We ran DFT-r2SCAN on P1 Rh1 Y1 (I4$_{1}$md) and found that its Y 4d orbital occupancy per atom is 2.0, its centroid of the occupied Y 4d PDOS (E$_{F}$ = 0) is -2.84 eV, its Rh 4d orbital occupancy per atom is 8.4, its centroid of the occupied Rh 4d PDOS (E$_{F}$ = 0) is -2.86 eV, its P 3p orbital occupancy per atom is 3.7 and its centroid of the occupied P 3p PDOS (E$_{F}$ = 0) is -3.99 eV. When Ba2 Cu1 Pd4 Sb3 (P$\bar{4}$m2) is calculated with DFT-r2SCAN, the Sb 5s orbital occupancy per atom is 1.7, the centroid of the occupied Sb 5s PDOS (E$_{F}$ = 0) is -9.59 eV, the Sb 5p orbital occupancy per atom is 3.8 and the centroid of the occupied Sb 5p PDOS (E$_{F}$ = 0) is -2.98 eV. When Ra2CaPuO6 (C2/m) is calculated with r2SCAN+U, the Pu 6d orbital occupancy per atom is 1.8, the band center ε_6d − E$_{VBM}$ of occupied Pu states is -3.62 eV, the Pu 5f orbital occupancy per atom is 4.7, the band center ε_5f − E$_{VBM}$ of occupied Pu states is -2.18 eV, the O 2p orbital occupancy per atom is 4.9 and the band center ε_2p − E$_{VBM}$ of occupied O states is -2.44 eV. We ran r2SCAN+rVV10 on Ac2 K3 S6 Sm1 (C2/m) and found that its K 3p orbital occupancy per atom is 6.0, its band center ε_3p − E$_{VBM}$ of occupied K states is -12.42 eV, its Sm 5d orbital occupancy per atom is 1.7, its Ac 6d orbital occupancy per atom is 1.8, its Ac 5f orbital occupancy per atom is 0.5 and its band center ε_5f − E$_{VBM}$ of occupied Ac states is -1.70 eV. When Ni2 Si3 Sr1 (Cmcm) is calculated with DFT-r2SCAN, the Ni 3d orbital occupancy per atom is 8.9, the centroid of the occupied Ni 3d PDOS (E$_{F}$ = 0) is -2.96 eV, the Si 3p orbital occupancy per atom is 3.2 and the centroid of the occupied Si 3p PDOS (E$_{F}$ = 0) is -4.49 eV. We ran DFT-r2SCAN on Be2 O7 Ra1 Si2 (Pmn2$_{1}$) and found that its Si 3p orbital occupancy per atom is 0.9, its band center ε_3p − E$_{VBM}$ of occupied Si states is -4.08 eV, its O 2p orbital occupancy per atom is 5.1 and its band center ε_2p − E$_{VBM}$ of occupied O states is -2.40 eV. When Pd5 Sr6 (Immm) is calculated with DFT-r2SCAN, the Pd 4d orbital occupancy per atom is 9.7 and the centroid of the occupied Pd 4d PDOS (E$_{F}$ = 0) is -2.48 eV. When ordered Cs$_{0.5}$Li$_{0.5}$GaI$_{4}$ (R$\bar{3}$) is calculated with r2SCAN+rVV10, the Cs 5p orbital occupancy per atom is 6.0, the band center ε_5p − E$_{VBM}$ of occupied Cs states is -7.32 eV, the Ga 4s orbital occupancy per atom is 1.1, the band center ε_4s − E$_{VBM}$ of occupied Ga states is -6.74 eV, the Ga 4p orbital occupancy per atom is 1.8 and the I 5p orbital occupancy per atom is 5.3. When As2 Fe1 Sc6 (P$\bar{6}$2m) is calculated with DFT-r2SCAN, the As 4p orbital occupancy per atom is 4.1 and the centroid of the occupied As 4p PDOS (E$_{F}$ = 0) is -3.54 eV. When Ag2C2O5 (P1) is calculated with DFT-r2SCAN, the Ag 4d orbital occupancy per atom is 9.9, the band center ε_4d − E$_{VBM}$ of occupied Ag states is -1.61 eV, the C 2p orbital occupancy per atom is 1.3, the band center ε_2p − E$_{VBM}$ of occupied C states is -6.89 eV, the O 2p orbital occupancy per atom is 4.5 and the band center ε_2p − E$_{VBM}$ of occupied O states is -4.39 eV. We ran r2SCAN+rVV10 on Ge1 S3 Se1 Zr1 (Cmc2$_{1}$) and found that its S 3p orbital occupancy per atom is 4.3 and its band center ε_3p − E$_{VBM}$ of occupied S states is -3.76 eV. We ran r2SCAN+rVV10 on Bi3 Pd1 Sr3 (C2/m) and found that its Pd 4d orbital occupancy per atom is 9.5, its centroid of the occupied Pd 4d PDOS (E$_{F}$ = 0) is -2.74 eV, its Bi 6s orbital occupancy per atom is 1.8, its centroid of the occupied Bi 6s PDOS (E$_{F}$ = 0) is -10.82 eV, its Bi 6p orbital occupancy per atom is 4.2 and its centroid of the occupied Bi 6p PDOS (E$_{F}$ = 0) is -2.25 eV. When As1 Cs1 Ga1 H1 (P3m1) is calculated with r2SCAN+rVV10, the Cs 5p orbital occupancy per atom is 5.9, the band center ε_5p − E$_{VBM}$ of occupied Cs states is -8.87 eV, the Ga 4s orbital occupancy per atom is 1.0, the band center ε_4s − E$_{VBM}$ of occupied Ga states is -6.62 eV, the Ga 4p orbital occupancy per atom is 2.0 and the As 4s orbital occupancy per atom is 1.5. We ran r2SCAN+U on Ni1 O6 Pd1 Te1 (P4$_{2}$nm) and found that its Ni 3d orbital occupancy per atom is 8.1, its band center ε_3d − E$_{VBM}$ of occupied Ni states is -2.48 eV, its Pd 4d orbital occupancy per atom is 7.9, its band center ε_4d − E$_{VBM}$ of occupied Pd states is -3.83 eV, its Te 5s orbital occupancy per atom is 0.7 and its band center ε_5s − E$_{VBM}$ of occupied Te states is -10.29 eV. When Cd1 Pt2 Sr2 (Immm) is calculated with DFT-r2SCAN, the Pt 5d orbital occupancy per atom is 9.4, the centroid of the occupied Pt 5d PDOS (E$_{F}$ = 0) is -2.94 eV, the Cd 4d orbital occupancy per atom is 10 and the centroid of the occupied Cd 4d PDOS (E$_{F}$ = 0) is -9.15 eV. We ran DFT-r2SCAN on Ni6 Pt5 (P1) and found that its Ni 3d orbital occupancy per atom is 8.7, its centroid of the occupied Ni 3d PDOS (E$_{F}$ = 0) is -2.17 eV, its Pt 5d orbital occupancy per atom is 9.0 and its centroid of the occupied Pt 5d PDOS (E$_{F}$ = 0) is -3.74 eV. When Fe1 N1 Nb1 (P4/nmm) is calculated with DFT-r2SCAN, the Fe 3d orbital occupancy per atom is 6.7, the centroid of the occupied Fe 3d PDOS (E$_{F}$ = 0) is -2.67 eV, the Nb 4d orbital occupancy per atom is 3.6, the centroid of the occupied Nb 4d PDOS (E$_{F}$ = 0) is -4.13 eV, the N 2p orbital occupancy per atom is 4.1 and the centroid of the occupied N 2p PDOS (E$_{F}$ = 0) is -5.88 eV. We ran DFT-r2SCAN on Cd1 Cu1 Dy1 (P$\bar{6}$2m) and found that its Dy 5d orbital occupancy per atom is 2.5, its centroid of the occupied Dy 5d PDOS (E$_{F}$ = 0) is -1.94 eV, its Cu 3d orbital occupancy per atom is 9.7, its centroid of the occupied Cu 3d PDOS (E$_{F}$ = 0) is -3.19 eV, its Cd 4d orbital occupancy per atom is 9.9 and its centroid of the occupied Cd 4d PDOS (E$_{F}$ = 0) is -9.00 eV. We ran DFT-r2SCAN on Y6Ir2In (Immm) and found that its Y 4d orbital occupancy per atom is 2.0, its centroid of the occupied Y 4d PDOS (E$_{F}$ = 0) is -1.76 eV, its Ir 5d orbital occupancy per atom is 8.1, its centroid of the occupied Ir 5d PDOS (E$_{F}$ = 0) is -2.76 eV, its In 5s orbital occupancy per atom is 1.2 and its centroid of the occupied In 5s PDOS (E$_{F}$ = 0) is -5.67 eV. When TiNb2P (Cmcm) is calculated with DFT-r2SCAN, the Ti 3d orbital occupancy per atom is 2.8, the centroid of the occupied Ti 3d PDOS (E$_{F}$ = 0) is -1.42 eV, the Nb 4d orbital occupancy per atom is 4.4, the centroid of the occupied Nb 4d PDOS (E$_{F}$ = 0) is -2.17 eV, the P 3p orbital occupancy per atom is 3.6 and the centroid of the occupied P 3p PDOS (E$_{F}$ = 0) is -4.64 eV. We ran DFT-r2SCAN on Pt1 Rh3 V4 (Pmma) and found that its V 3d orbital occupancy per atom is 3.8, its centroid of the occupied V 3d PDOS (E$_{F}$ = 0) is -2.00 eV, its Rh 4d orbital occupancy per atom is 8.3, its centroid of the occupied Rh 4d PDOS (E$_{F}$ = 0) is -3.17 eV, its Pt 5d orbital occupancy per atom is 8.8 and its centroid of the occupied Pt 5d PDOS (E$_{F}$ = 0) is -4.43 eV. When Ir1 Nb1 Rh1 Zn1 (F$\bar{4}$3m) is calculated with DFT-r2SCAN, the Nb 4d orbital occupancy per atom is 4.2, the centroid of the occupied Nb 4d PDOS (E$_{F}$ = 0) is -3.89 eV, the Rh 4d orbital occupancy per atom is 8.4, the centroid of the occupied Rh 4d PDOS (E$_{F}$ = 0) is -3.39 eV, the Ir 5d orbital occupancy per atom is 8.1 and the centroid of the occupied Ir 5d PDOS (E$_{F}$ = 0) is -3.68 eV. We ran DFT-r2SCAN on Ge1 Ru3 Ti2 (Cmmm) and found that its Ge 4p orbital occupancy per atom is 2.8 and its centroid of the occupied Ge 4p PDOS (E$_{F}$ = 0) is -4.74 eV. When Al8 Ir2 Pd1 (Immm) is calculated with DFT-r2SCAN, the Ir 5d orbital occupancy per atom is 8.2, the centroid of the occupied Ir 5d PDOS (E$_{F}$ = 0) is -3.99 eV, the Pd 4d orbital occupancy per atom is 9.3, the centroid of the occupied Pd 4d PDOS (E$_{F}$ = 0) is -4.76 eV, the Al 3p orbital occupancy per atom is 2.1 and the centroid of the occupied Al 3p PDOS (E$_{F}$ = 0) is -4.92 eV.